Calculated properties

With r2SCAN+U, we obtain for BaWP2O8 (C2/m, no. 12) an abs(m_spin) on W (SOC) of 0.90 μ_B.

With r2SCAN+rVV10, we obtain for MnZnBaSe3 (Cmcm, no. 63) (T/K = 300) a median heat-carrier speed in the most thermally conductive direction of 1.4 km/s and a median lifetime of heat-carrying phonons along the direction of highest thermal conductivity of 3.3 ps.

With r2SCAN, we obtain for ZrZn2Sb (I-4m2) (remark: metallic, and in good metals electrons carry most of the heat) an electron thermal conductivity ke at 300 K (WF law) of 27 W m-1 K-1, a K/G of 1.56, a longitudinal sound velocity vL of 4.93 km/s, a vt of 2.90 km/s, an average speed of sound of 3.21 km/s, a Debye temp. of 361 K and a minimum lattice thermal conductivity of 0.85 W m-1 K-1.

Calculations on SbAs2P (Pm, no. 6) (T/K = 300) with r2SCAN+rVV10 yield a size of cubic forces relative to harmonic forces in per cent for classical thermal motion of 18, a 4ph percentage of the scattering rate of heat-carrying modes of 17 and a 100 × κC/(κP + κC) of 0.00.

Calculations on PaTlK2Se4 (P2/m, no. 10) with r2SCAN+rVV10 yield a first-order pressure coefficient of the electronic gap of -86.4 meV/GPa, a calculated volumetric deformation potential of the energy gap of 2.58 eV, a calculated V(∂Eg^dir/∂V) of 2.25 eV and an inverse volume compressibility of 29.9 GPa.

Calculations on interstitial O in Sr2(NO3)(OH)3 (P-62m) with HSE06 yield a trap level Et − Ev (+/0) of 1.00 eV, a trap depth Ec − Et (+/0) of 3.75 eV, a trap level Et − Ev (0/2-) of 3.56 eV and a trap depth Ec − Et (0/2-) of 1.18 eV.

With r2SCAN+rVV10, we obtain for the (1 3 1) facet of Sn2Pr (Cmmm, no. 65) a work function Φ of 3.7 eV.

With r2SCAN+U, we obtain for Rb2Mn(SeO4)2·6H2O (P21/c) a hole effective mass at 5° from the a axis of 25 m₀.

With r2SCAN, we obtain for the complex formed by a Hf monovacancy and H in an interstitial position in baddeleyite-type hafnium oxide (remark: the host may rearrange around v_Hf–H_i(+1); the host may rearrange around v_Hf(0)) a binding energy for V_Hf^× + H_i^• → (V_Hf-H_i)^• (> 0 is attractive) of 0.83 eV.

With r2SCAN+SOC, we obtain for holes in strontium orthostannate (P4_2/ncm, no. 138) (remark: The holes are so heavy that they may hop rather than move in bands, which the calculation assumes) a maximum PF/τ at 300 K of 11 ×10¹⁰ W/(m K² s) and a maximum PF/τ at 600 K of 13 ×10¹⁰ W/(m K² s).

With PBEsol, we obtain for GaIn2NSb2 (P3m1, no. 156) (remark: without LO-TO splitting) a maximum zone-center phonon frequency (no LO-TO splitting) of 514 cm-1.

With r2SCAN, we obtain for SnSc2P (R-3m, no. 166) a plasma energy ħω_p of 3.63 eV, an rms Fermi velocity ⟨v_F²⟩^(1/2) of 5.54 ×10⁵ m/s, an electrical resistivity times electron MFP of 21.7 ×10⁻¹⁶ Ω m², a ħω_p,min of 2.29 eV, a plasma frequency along the direction where it is highest of 4.15 eV and a ρλ product along the best axis of 17.5 ×10⁻¹⁶ Ω m².

Calculations on NaLiNH (Pnma) with r2SCAN yield an energy above the convex hull of 0.0 meV per atom, a cohesive energy Ec of 2.86 eV per atom and a mass per unit volume of 1.65 g/cm3.

Calculations on AlMnNd3S7 (P6_3, no. 173) with r2SCAN (remark: 4f levels left out) yield an energy above the convex hull of 0.0 meV per atom, a mass per unit volume of 4.60 g/cm3 and a net non-4f magnetic moment of 0.00 μB per formula unit.

Calculations on SnScLa2O (P4/mmm, no. 123) with r2SCAN (remark: metallic, and in good metals electrons carry most of the heat) yield a K/G of 2.08, a longitudinal sound velocity vL of 4.23 km/s, a vt of 2.29 km/s, an average speed of sound of 2.56 km/s, a Debye temp. of 265 K and a minimum lattice thermal conductivity of 0.60 W m-1 K-1.

Calculations on AlCu2 (I4/mmm, no. 139) with SevenNet-0 (machine-learned potential) yield a lowest zone-centre optic mode frequency (negative when imaginary) of 160.1 cm-1.

With r2SCAN, we obtain for discandium carbide (P-3m1, no. 164) a second-order elastic constant C11 of 202 GPa, a second-order elastic constant C12 of 55.3 GPa, a second-order elastic constant C13 of 21.8 GPa, a second-order elastic constant C33 of 151 GPa, a second-order elastic constant C44 of 10.2 GPa and a second-order elastic constant C14 of -7.1 GPa.

Calculations on lithium strontium phosphate (P6_1, no. 169) with r2SCAN yield an average net Bader charge per Li atom of 0.90 e, an average net Bader charge per Sr atom of 1.69 e, an average net Bader charge per P atom of 3.86 e and an average net Bader charge per O atom of -1.61 e.

Calculations on ZnTi2Ge3 (Amm2, no. 38) ((100) in-plane biaxial strain of +1%) with PBEsol yield a lowest zone-centre optic mode frequency (negative when imaginary) of 88.06 cm-1.

Calculations on ZnSc2La (P4/mmm, no. 123) with MS-PBEl yield a formation energy per atom of -0.2 eV per atom.

Calculations on Nb3Ti3Ge2Si (P-62m, no. 189) with r2SCAN yield a second-order elastic constant C11 of 289 GPa, a second-order elastic constant C12 of 115 GPa, a second-order elastic constant C13 of 122 GPa, a second-order elastic constant C33 of 253 GPa and a second-order elastic constant C44 of 105 GPa.

Calculations on FeNiYCaO6 (Pc, no. 7) with r2SCAN+U yield an energy relative to the most stable decomposition products of 4 meV per atom.

Calculations on Cu4Tm3Si4 (Immm, no. 71) with r2SCAN yield a real permittivity ε′ at 633 nm of 7.2 and an imaginary permittivity ε″ at 633 nm of 21.

Calculations on Au2Ca6S (P2_1/c, no. 14) with r2SCAN yield a plasma energy ħω_p of 2.41 eV, an rms Fermi velocity ⟨v_F²⟩^(1/2) of 3.24 ×10⁵ m/s, an electrical resistivity times electron MFP of 29.4 ×10⁻¹⁶ Ω m², a ħω_p,min of 2.18 eV, a plasma frequency along the direction where it is highest of 2.54 eV and a ρλ product along the best axis of 26.6 ×10⁻¹⁶ Ω m².

Calculations on NiK2As2 (Cmcm, no. 63) with HSE06 yield a calculated E_gap of 1.4 eV.

Calculations on Cd2ZnTe3 (Cc) with r2SCAN and r2SCAN+rVV10 yield a largest linear electro-optic coefficient of 5.66 pm/V, a maximum electro-optic figure of merit n³r of 120 pm/V and a maximum electro-optic figure of merit n³r/ε (ε along the field) of 11.4 pm/V.

With r2SCAN, we obtain for Bi3Pd5Ba (Cmcm, no. 63) a volume of 23 Å^3/atom.

Calculations on CsBC4N4 (I4_1/a, no. 88) with r2SCAN shifted to the HSE06 gap yield a photon energy hν at the 1 per micron onset of direct absorption of 7.98 eV, a calculated E_onset − Eg of 0.07 eV, a photon energy hν at the 10 per micron onset of direct absorption of 8.10 eV, an α at 589 nm (direct transitions only) of 0.00 per μm and a theoretical maximum power conversion efficiency of a 0.5 μm thick solar cell from direct absorption of 0.0 %.

With r2SCAN, we obtain for CaYO4B (Pnma, no. 62) (T/K = 300) a phononic part of the thermal conductivity of 5.2 W m-1 K-1, a lattice thermal conductivity κl in the absence of isotopic disorder of 5.3 W m-1 K-1, a lattice thermal conductivity at a grain size of 100 nm of 3.8 W m-1 K-1, a thermal diffusivity α (lattice only) of 2.3 mm²/s, a heat capacity at constant volume (Cv) of 2.26 MJ/(m³ K) and an anharmonic linewidth/frequency (heat-capacity-weighted, %) of 1.6.

Calculations on GaBaLiN2 (C2/m, no. 12) with r2SCAN shifted to the HSE06 gap yield a n (λ = 589 nm, E at 20° to a) of 2.56, a refractive index at 589 nm at 11° to the c axis of 2.74 and a RI at 589 nm (along b) of 2.87.

With r2SCAN, we obtain for the complex formed by Ca at the Y position and H in an interstitial position in cubic yttrium oxide a metastable trap level Et − Ev (0/-) of 4.50 eV and a metastable trap level Et − Ev (-/2-) of 1.59 eV.

With r2SCAN, we obtain for LaCoNiAs2 (P4/nmm) an absolute ratio of negative- to positive-Grüneisen mode contributions to thermal expansion at 300 K, calculated with r²SCAN of 0.00 %, a direction-averaged CLTE at 300 K (full QHA with r2SCAN) of 14.3 ×10⁻⁶ K⁻¹ and a CTE-mismatch stress per kelvin on a Si substrate (r2SCAN CTE) of 2.46 MPa/K.